First-principles data

normal spinel MgAl2O4
functional: r²SCAN's harmonic phonons, and in part a learned potential's expansion of a structure that it relaxed and DFT didn't
band gap shift due to zero-point motion, with phonons from r2SCAN: -801 meV
band gap renormalization at 300 K relative to the static lattice (r2SCAN phonons): -893 meV
band gap temperature coefficient near 300 K (r2SCAN phonons): -0.710 meV/K